DFT results

P63/mmc MoSe2(0001) on P63/mmc K3As(0001) | r2SCAN+rVV10 | W_sep: 0.402 J/m2 | shortest nearest-neighbor distance across the interface: 3.34 Å | interface dipole potential step ΔV: 2.09 eV
orthorhombic TlAgTe (101)/cubic PbSe (100) | r2SCAN+rVV10 | W_sep: 0.44 J/m2 | shortest nearest-neighbor distance across the interface: 3.14 Å | interface dipole potential step ΔV: -0.09 eV
cubic TiC (100)/hexagonal Mo2GaC (0001) | r2SCAN+rVV10 | W_sep: 4.35 J/m2 | shortest nearest-neighbor distance across the interface: 2.15 Å | CPD: -0.14 eV
P63/mmc Tm(0001) on Pm-3m CoAl(111) | r2SCAN+rVV10 | W_sep: 4.41 J/m2 | shortest nearest-neighbor distance across the interface: 2.37 Å | CPD: -1.03 eV
tetragonal Ti5Si4 (001)/orthorhombic NiSi (001) | r2SCAN+rVV10 | W_sep: 3.59 J/m2 | shortest nearest-neighbor distance across the interface: 2.16 Å | CPD: -0.558 eV
Bi (0001) bonded to WO3 (001) (monoclinic tungsten trioxide structure) | r2SCAN+rVV10 (remark: this method failed a lab check: a work of adhesion's change between two substrates) | W_sep: 0.47 J/m2 | work of adhesion (limited to the metal's work of cohesion): 0.47 J/m2 | wetting angle: 59 degrees
rhombohedral MgTiO3 (01-12)/cubic CaF2 (110) | r2SCAN+rVV10 | W_sep: 1.06 J/m2 | shortest nearest-neighbor distance across the interface: 1.96 Å | interface dipole potential step ΔV: 1.15 eV
cubic LaN (100)/cubic AlSb (110) | r2SCAN+rVV10 | W_sep: 1.02 J/m2 | shortest nearest-neighbor distance across the interface: 1.84 Å | interface dipole potential step ΔV: -2.17 eV
monoclinic GdNbO4 (010)/TiO2 (100) [P42/mnm] | r2SCAN+rVV10 | W_sep: 0.683 J/m2 | shortest nearest-neighbor distance across the interface: 1.92 Å | interface dipole potential step ΔV: -0.530 eV
1:2 ordered perovskite Ba3MgNb2O9 (10-12)/tetragonal CdGeAs2 (101) | r2SCAN+rVV10 | W_sep: 0.675 J/m2 | shortest nearest-neighbor distance across the interface: 2.29 Å | interface dipole potential step ΔV: -0.414 eV
hexagonal SrAgP (10-10)/cubic SiGe (110) | r2SCAN+rVV10 | W_sep: 1.23 J/m2 | shortest nearest-neighbor distance across the interface: 2.25 Å | interface dipole potential step ΔV: -1.44 eV
tetragonal Mo3B2 (100)/rhombohedral CaSnF6 (01-12) | r2SCAN+rVV10 (remark: this method failed a lab check: work of separation) | W_sep: 1.23 J/m2
CoAl (110) bonded to TaN (11−20) (ε-TaN structure) | r2SCAN+rVV10 | W_sep: 2.51 J/m2 | work of adhesion (limited to the metal's work of cohesion): 2.51 J/m2 | wetting angle: 93.4 degrees | separation between the metal and substrate slabs: 1.72 Å
rock-salt CdO (100)/cubic RbBr (100) | r2SCAN+rVV10 | W_sep: 0.39 J/m2 | shortest nearest-neighbor distance across the interface: 3.01 Å | interface dipole potential step ΔV: 1.11 eV
V (110) bonded to Ti5Si3 (10−10) (Mn5Si3 structure) | r2SCAN+rVV10 | W_sep: 5.06 J/m2 | work of adhesion (limited to the metal's work of cohesion): 5.06 J/m2 | wetting angle: 43 degrees | separation between the metal and substrate slabs: 1.87 Å
hexagonal MoC (11-20)/columbite CaNb2O6 (100) | r2SCAN+rVV10 (remark: this method failed a lab check: work of separation) | W_sep: 1.33 J/m2
NiAl (110) bonded to Ti-ended Ti2SnC (0001) (211 MAX structure) | r2SCAN+rVV10 | W_sep: 4.04 J/m2 | work of adhesion (limited to the metal's work of cohesion): 4.00 J/m2 | wetting angle: 0 degrees | separation between the metal and substrate slabs: 2.30 Å
rock-salt MgO (100)/InSe (0001) [P63/mmc] | r2SCAN+rVV10 | W_sep: 0.295 J/m2 | shortest nearest-neighbor distance across the interface: 3.21 Å | interface dipole potential step ΔV: 0.0185 eV
P63/m Si3N4(0001) on Fm-3m Na2O(111) | r2SCAN+rVV10 | W_sep: 3.27 J/m2 | shortest nearest-neighbor distance across the interface: 1.66 Å | interface dipole potential step ΔV: 4.10 eV
R-3 ZnSnF6(01-12) on F-43m BN(110) | r2SCAN+rVV10 | W_sep: 0.79 J/m2 | shortest nearest-neighbor distance across the interface: 1.45 Å | interface dipole potential step ΔV: 0.87 eV
hexagonal AlN (10-10)/β-Ba2TiO4 (010) | r2SCAN+rVV10 | W_sep: 1.10 J/m2 | shortest nearest-neighbor distance across the interface: 1.77 Å | interface dipole potential step ΔV: 1.37 eV
hexagonal Nb3Se4 (10-10)/fcc Cu (110) | r2SCAN+rVV10 | W_sep: 1.79 J/m2 | shortest nearest-neighbor distance across the interface: 2.59 Å | CPD: -0.819 eV
cubic InSb (100)/cubic PbTe (100) | r2SCAN+rVV10 | W_sep: 0.680 J/m2 | shortest nearest-neighbor distance across the interface: 3.15 Å | interface dipole potential step ΔV: 0.115 eV
Fm-3m Ir(111) on Pm-3m LaZn(111) | r2SCAN+rVV10 | W_sep: 3.64 J/m2 | shortest nearest-neighbor distance across the interface: 2.55 Å | CPD: 3.13 eV
rutile IrO2 (101)/hexagonal Zr3Al3C5 (0001) | r2SCAN+rVV10 | W_sep: 3.64 J/m2 | shortest nearest-neighbor distance across the interface: 1.76 Å | CPD: 2.61 eV
cubic TlBr (110)/cubic RuSi (110) | r2SCAN+rVV10 | W_sep: 0.780 J/m2 | shortest nearest-neighbor distance across the interface: 2.38 Å | interface dipole potential step ΔV: -0.983 eV
B2 HoMg (100)/cubic TiN (100) | r2SCAN+rVV10 | W_sep: 1.93 J/m2 | shortest nearest-neighbor distance across the interface: 2.31 Å | CPD: 0.224 eV
γ-Bi2MoO6 (120)/orthorhombic InPO4 (010) | r2SCAN+rVV10 | W_sep: 0.85 J/m2 | shortest nearest-neighbor distance across the interface: 2.03 Å | interface dipole potential step ΔV: -0.62 eV
triclinic In4Sn3O12 (001)/hexagonal CdS (10-10) | r2SCAN+rVV10 | W_sep: 0.641 J/m2 | shortest nearest-neighbor distance across the interface: 1.72 Å
cubic GeTe (111)/tetragonal BaSe3 (100) | r2SCAN+rVV10 | W_sep: 0.59 J/m2 | shortest nearest-neighbor distance across the interface: 2.51 Å | interface dipole potential step ΔV: 0.35 eV
tetragonal GeO2 (100)/tetragonal BaTiO3 (100) | r2SCAN+rVV10 | W_sep: 1.07 J/m2 | shortest nearest-neighbor distance across the interface: 1.81 Å | interface dipole potential step ΔV: 1.27 eV
trigonal Sm2O2S (0001)/zircon-type HfSiO4 (100) | r2SCAN+rVV10 | W_sep: 1.51 J/m2 | shortest nearest-neighbor distance across the interface: 2.00 Å | interface dipole potential step ΔV: -1.32 eV